formula  space group  method  result
Sc4RhIr2  R-3m  DFT (r2SCAN)  unscreened plasma energy ħω_pl 3.7 eV; rms Fermi velocity 0.41 ×10⁶ m/s; spin-summed density of states at the Fermi energy 0.59 per eV per atom; electron–phonon coupling constant λ 0.28; electron-phonon coupling parameter for transport 0.28; phonon energy at which the cumulative transport electron-phonon coupling reaches half its total 17 meV
Rh3VLa2As4  No. 115  DFT (r2SCAN)  total magnetic moment per atom 0.00 μB/atom